compound & space group & system & method & remark & result \\
\hline
GaAu$_{2}$Y$_{3}$ & P4/mmm, no. 123 & under uniaxial strain of +1.5% in the [100] direction, other dimensions fixed & PBEsol & - & lowest zone-center optical phonon frequency (negative if imaginary) 45.48 cm⁻¹ \\
SnAuAg$_{4}$ & C2, no. 5 & -2.4% strain applied along the [001] axis & PBEsol & - & lowest zone-center optical phonon frequency (negative if imaginary) 64.97 cm⁻¹ \\
AlPd$_{2}$Y & P6$_{3}$/mmc, no. 194 & at 6 gigapascals & r2SCAN & - & lowest zone-center optical phonon frequency (negative if imaginary) 81.47 cm⁻¹ \\
Al$_{4}$As$_{3}$Bi & P-43m, no. 215 & - & MACE-MPA-0 (machine-learned potential) & - & lowest zone-center optical phonon frequency (negative if imaginary) 72.87 cm⁻¹ \\
FeV$_{2}$ & P-3m1, no. 164 & at 2.5 gigapascals & HSE06 & - & lowest zone-center optical phonon frequency (negative if imaginary) 266.5 cm⁻¹ \\
LaRh2PtB & P4/mmm & - & HSE06 & - & lowest zone-center optical phonon frequency (negative if imaginary) 76.90 cm⁻¹ \\
GaCu$_{4}$Lu & Cmmm, no. 65 & - & PET-OMAD-S (machine-learned potential) & - & lowest zone-center optical phonon frequency (negative if imaginary) 47.71 cm⁻¹ \\
HgCd$_{4}$Se$_{5}$ & R3m, no. 160 & at 4 gigapascals & Stillinger-Weber (force field) & - & lowest zone-center optical phonon frequency (negative if imaginary) 35.76 cm⁻¹ \\
GaHg$_{2}$AgS$_{4}$ & I-42m, no. 121 & +1% (001) biaxial strain & HISS+SOC & - & lowest zone-center optical phonon frequency (negative if imaginary) 32.50 cm⁻¹ \\
CuGaSn & F-43m & - & LDA & - & lowest zone-center optical phonon frequency (negative if imaginary) 135.2 cm⁻¹ \\
GaPS2Se2 & C2 & - & r2SCAN & - & lowest zone-center optical phonon frequency (negative if imaginary) 61.27 cm⁻¹; average lattice thermal conductivity at 300 K 4.553 W/(m K); directionally averaged lattice thermal conductivity at 300 K without isotope scattering 4.665 W/(m K) \\
KHCl$_{2}$ & R-3m, no. 166 & - & SevenNet-0 (machine-learned potential) & - & lowest zone-center optical phonon frequency (negative if imaginary) -1134 cm⁻¹ \\
HfTeF$_{2}$ & R3m, no. 160 & - & HSE06 & - & lowest zone-center optical phonon frequency (negative if imaginary) 126.5 cm⁻¹ \\
RhPdSrGe$_{2}$ & I-4m2, no. 119 & - & PET-OMat-S (machine-learned potential) & - & lowest zone-center optical phonon frequency (negative if imaginary) 106.9 cm⁻¹ \\
Ta$_{2}$SiB & P6$_{3}$/mmc, no. 194 & - & PET-OMat-S (machine-learned potential) & - & lowest zone-center optical phonon frequency (negative if imaginary) 78.68 cm⁻¹ \\
CoGe₂IrLu & I-4m2 & (001) biaxial strain, ε = +0.75% & PET-OMat-S (machine-learned potential) & - & lowest zone-center optical phonon frequency (negative if imaginary) 83.17 cm⁻¹ \\
TlNaCs$_{2}$F$_{6}$ & Fm-3m, no. 225 & - & r2SCAN & - & lowest zone-center optical phonon frequency (negative if imaginary) 71.33 cm⁻¹; relative permittivity ε$_{r}$ (electronic contribution, averaged over directions) 2.367; long-wavelength index of refraction (isotropic average) 1.538; signed birefringence (n$_{ε}$ − n$_{ω}$) 0.000 \\
CdCs$_{2}$S$_{2}$ & Ibam, no. 72 & -0.8% (010) biaxial strain & r2SCAN & - & lowest zone-center optical phonon frequency (negative if imaginary) 41.64 cm⁻¹; relative permittivity ε$_{r}$ (electronic contribution, averaged over directions) 3.779; long-wavelength index of refraction (isotropic average) 1.944 \\
Ag$_{2}$CdI$_{4}$ (silver cadmium iodide) & P-42m, no. 111 & - & GFN1-xTB (tight binding) & - & lowest zone-center optical phonon frequency (negative if imaginary) 38.71 cm⁻¹ \\
PbZnAg$_{2}$S$_{4}$ & I-4, no. 82 & - & r2SCAN & - & lowest zone-center optical phonon frequency (negative if imaginary) 30.83 cm⁻¹ \\
Ge$_{3}$Si$_{6}$C & Cm, no. 8 & under uniaxial strain of +3% in the [001] direction, other dimensions fixed & PBEsol & - & lowest zone-center optical phonon frequency (negative if imaginary) 94.40 cm⁻¹ \\
Pb$_{4}$GeSn$_{3}$ & Cm, no. 8 & - & r2SCAN & - & lowest zone-center optical phonon frequency (negative if imaginary) 14.17 cm⁻¹ \\
MgZr4Cu & P4/mmm & - & PBEsol & - & lowest zone-center optical phonon frequency (negative if imaginary) 71.27 cm⁻¹; phonon-induced electrical resistivity parallel to the basal plane at 300 K 52.97 μΩ-cm; c-axis electron-phonon resistivity at 300 K 98.51 μΩ-cm; electron-phonon mass enhancement parameter λ 0.504; electron mean free path at 300 K 4.230 nm \\
PtPd$_{2}$Ta & P4/mmm, no. 123 & - & HSE06 & - & lowest zone-center optical phonon frequency (negative if imaginary) 96.43 cm⁻¹ \\
Sn3Si2 & Imm2 & +1% uniaxial strain along [010], other dimensions held & r2SCAN & - & lowest zone-center optical phonon frequency (negative if imaginary) 40.02 cm⁻¹ \\
RhZr$_{2}$Mg & P4mm, no. 99 & at 6 gigapascals & r2SCAN & - & lowest zone-center optical phonon frequency (negative if imaginary) 135.3 cm⁻¹ \\
Pb2VO4 & I4/mmm & - & r2SCAN & - & lowest zone-center optical phonon frequency (negative if imaginary) -70.83 cm⁻¹ \\
In2PAs & P3m1 & +1.2% biaxial strain in the (0001) plane & SevenNet-0 (machine-learned potential) & - & lowest zone-center optical phonon frequency (negative if imaginary) 37.49 cm⁻¹ \\
Fe$_{2}$Mn$_{7}$O$_{6}$ & C2/m, no. 12 & - & PET-OMat-S (machine-learned potential) & doubtful: it relaxed to a cell whose proportions differ from the given one's by over 8% & lowest zone-center optical phonon frequency (negative if imaginary) -51.91 cm⁻¹ \\
AlGa$_{2}$InN$_{2}$As$_{2}$ & Pm, no. 6 & - & PBEsol & - & lowest zone-center optical phonon frequency (negative if imaginary) 47.12 cm⁻¹ \\
Pb$_{2}$Cu$_{2}$ScCa & P-3m1, no. 164 & - & SevenNet-0 (machine-learned potential) & - & lowest zone-center optical phonon frequency (negative if imaginary) 49.61 cm⁻¹ \\
Ga2BAlN3As & Pm & - & r2SCAN & - & lowest zone-center optical phonon frequency (negative if imaginary) 123.5 cm⁻¹ \\